Computed values

DFT-r2SCAN predicts that tetragonal InZrRu2 (P4/mmm) has a volume-specific absorption cross-section σ_abs/V of a small sphere in H₂O (400–700 nm) of 8.0 μm²/μm³ and a volume-specific absorption cross-section σ_abs/V of a small sphere in H₂O (700–1350 nm) of 6.9 μm²/μm³.
DFT-r2SCAN predicts that tetragonal Nb5Ge2Sb (I4/mcm) has a volume-specific absorption cross-section σ_abs/V of a small sphere in H₂O (400–700 nm) of 15 μm²/μm³ and a volume-specific absorption cross-section σ_abs/V of a small sphere in H₂O (700–1350 nm) of 5.9 μm²/μm³.
DFT-r2SCAN gives monoclinic W3La2Si4 (P2_1/c) a volume-specific absorption cross-section σ_abs/V of a small sphere in H₂O (400–700 nm) of 12 μm²/μm³ and a volume-specific absorption cross-section σ_abs/V of a small sphere in H₂O (700–1350 nm) of 5.1 μm²/μm³.
DFT-r2SCAN gives Sr2PtIrN2 (Pmmm) a volume-specific absorption cross-section σ_abs/V of a small sphere in H₂O (400–700 nm) of 29 μm²/μm³ and a volume-specific absorption cross-section σ_abs/V of a small sphere in H₂O (700–1350 nm) of 5.1 μm²/μm³.
r²SCAN+rVV10 gives tetragonal La4Ba2As3O2 (I4/mmm) a volume-specific absorption cross-section σ_abs/V of a small sphere in H₂O (400–700 nm) of 9.9 μm²/μm³ and a volume-specific absorption cross-section σ_abs/V of a small sphere in H₂O (700–1350 nm) of 13 μm²/μm³.
r²SCAN+rVV10 gives monoclinic Bi2Au2Ba3 (C2/m) a volume-specific absorption cross-section σ_abs/V of a small sphere in H₂O (400–700 nm) of 14 μm²/μm³ and a volume-specific absorption cross-section σ_abs/V of a small sphere in H₂O (700–1350 nm) of 8.8 μm²/μm³.
DFT-r2SCAN predicts that monoclinic AlFe2 (C2/m) has a volume-specific absorption cross-section σ_abs/V of a small sphere in H₂O (400–700 nm) of 18 μm²/μm³ and a volume-specific absorption cross-section σ_abs/V of a small sphere in H₂O (700–1350 nm) of 5.8 μm²/μm³.
DFT-r2SCAN predicts that tetragonal Al7GaLa2 (P-4m2) has a volume-specific absorption cross-section σ_abs/V of a small sphere in H₂O (400–700 nm) of 10 μm²/μm³ and a volume-specific absorption cross-section σ_abs/V of a small sphere in H₂O (700–1350 nm) of 4.1 μm²/μm³.
DFT-r2SCAN gives ScGa2Sn (P4/mmm) a volume-specific absorption cross-section σ_abs/V of a small sphere in H₂O (400–700 nm) of 12 μm²/μm³ and a volume-specific absorption cross-section σ_abs/V of a small sphere in H₂O (700–1350 nm) of 3.4 μm²/μm³.
DFT-r2SCAN gives orthorhombic Al4Tb (Imma) a volume-specific absorption cross-section σ_abs/V of a small sphere in H₂O (400–700 nm) of 8.9 μm²/μm³ and a volume-specific absorption cross-section σ_abs/V of a small sphere in H₂O (700–1350 nm) of 3.2 μm²/μm³.
DFT-r2SCAN gives rhombohedral InAu4Mg2Ca (R-3m) a volume-specific absorption cross-section σ_abs/V of a small sphere in H₂O (400–700 nm) of 14 μm²/μm³ and a volume-specific absorption cross-section σ_abs/V of a small sphere in H₂O (700–1350 nm) of 3.2 μm²/μm³.
DFT-r2SCAN gives tetragonal GaZnAu2 (P4/mmm) a volume-specific absorption cross-section σ_abs/V of a small sphere in H₂O (400–700 nm) of 12 μm²/μm³ and a volume-specific absorption cross-section σ_abs/V of a small sphere in H₂O (700–1350 nm) of 2.1 μm²/μm³.
DFT-r2SCAN gives orthorhombic Y5As4S (Immm) a volume-specific absorption cross-section σ_abs/V of a small sphere in H₂O (400–700 nm) of 10 μm²/μm³ and a volume-specific absorption cross-section σ_abs/V of a small sphere in H₂O (700–1350 nm) of 10 μm²/μm³.
DFT-r2SCAN gives tetragonal VNb2Ta (P4/mmm) a volume-specific absorption cross-section σ_abs/V of a small sphere in H₂O (400–700 nm) of 13 μm²/μm³ and a volume-specific absorption cross-section σ_abs/V of a small sphere in H₂O (700–1350 nm) of 4.4 μm²/μm³.
DFT-r2SCAN gives U2Mn2C3 (C2/m) a volume-specific absorption cross-section σ_abs/V of a small sphere in H₂O (400–700 nm) of 13 μm²/μm³ and a volume-specific absorption cross-section σ_abs/V of a small sphere in H₂O (700–1350 nm) of 3.7 μm²/μm³.
DFT-r2SCAN predicts that Ni3AuGe6 (R-3m) has a volume-specific absorption cross-section σ_abs/V of a small sphere in H₂O (400–700 nm) of 12 μm²/μm³ and a volume-specific absorption cross-section σ_abs/V of a small sphere in H₂O (700–1350 nm) of 4.1 μm²/μm³.